Calculated properties

formula; space group; theory; result
F1 Mg1 P1 Zn1; P6̄m2; DFT (PBEsol); unit cell volume (Z = 1) 68.29 Å³
S1 Te1 Zn2; P4̄m2; DFT (PBEsol); "unit-cell volume 93.35 Å³; number of formula units Z 1"
Sc2Se2Te; R3m; rev-vdW-DF2; "unit cell volume (hexagonal axes) 381.6 Å³; number of formula units Z 3"
BST50; Fm3̄m; r2SCAN meta-GGA; unit-cell volume (40 atoms) 494.0 Å³
Li3 S4 V1; P4̄3m; DFT (PBE); "unit cell volume 212.5 Å³; number of atoms in the cell 8"
Ti4SnC2Se; P-6m2; r2SCAN meta-GGA; "conventional cell volume (Z = 1) 113.8 Å³; volume per atom 14.22 Å³"
Bi2 Ge2 O7; C2/m; r2SCAN meta-GGA; "unit cell volume (Z = 2) 325.2 Å³; volume per atom 14.78 Å³"
Ge9 Sn1; Imm2; DFT-LDA; "volume of the unit cell (20 atoms) 473.4 Å³; volume per atom 23.67 Å³"